r2SCAN meta-GGA predicts that HgZn2(PO4)2 [P-1] has a volume of the unit cell of 196.7 Å³ and a number of atoms in the cell of 13.
DFT (PBEsol) predicts that In5Mn4Fe [P4/mmm] has a conventional cell volume of 161.9 Å³, a number of atoms in the cell of 10 and a volume per atom of 16.19 Å³.
DFT (PBEsol) gives CdMgSTe [Pmm2] a volume of the conventional unit cell of 113.3 Å³, a number of formula units Z of 1 and a volume per atom of 28.32 Å³.
HSE06 hybrid DFT predicts that InAs [P-6m2] has a cell volume V (2 atoms) of 44.48 Å³.
r2SCAN meta-GGA predicts that In8Ag2Cu3 [Cmmm] has a unit cell volume of 548.6 Å³ and a number of formula units Z of 2.
PET-OMat-S (machine-learned potential) predicts that GeSiCSn [P3m1] has a cell volume V of 216.6 Å³ and a number of formula units Z of 3.
DFT (PBEsol) predicts that ZnAs2 [I4_122] has a unit cell volume of 249.7 Å³ and a number of atoms in the cell of 12.
HSE06 hybrid DFT predicts that BaSr2NiS4 [C2/c] (remark: not the ground state) has a unit cell volume (32 atoms) of 843.5 Å³.
PET-MAD-S 1.6 (machine-learned potential) predicts that Sn2Cu3Pd4 [C2/m] has a cell volume of 270.5 Å³ and a number of formula units Z of 2.
DFT (PBE) predicts that SnCu2S3 [Cc] has a cell volume (Z = 4) of 494.6 Å³.
r2SCAN meta-GGA gives Al4AuAg3O8 [Imm2] a conventional cell volume of 353.0 Å³, a number of atoms in the cell of 32 and a volume per atom of 11.03 Å³.
r2SCAN+rVV10 predicts that SnSi3 [R-3m] has a unit cell volume (hexagonal axes) of 560.7 Å³, a number of formula units Z of 6 and a volume per atom of 23.36 Å³.